Computed values

niobium oxydibromide in C2/m
functional: rev-vdW-DF2
unit cell volume: 365.4 Å³
number of atoms in the cell: 16

Ru-Ni compound Ru₅Ni in P-6m2
functional: hybrid DFT (HSE06)
unit cell volume: 77.08 Å³
number of atoms in the cell: 6
volume per atom: 12.85 Å³

V-Al compound VAl₁₂ in Im-3
functional: r²SCAN+rVV10
unit cell volume (26 atoms): 423.9 Å³
volume per atom: 16.30 Å³

SrNi2Ir3 in P6/mmm
functional: DFT (r2SCAN)
unit cell volume (6 atoms): 97.20 Å³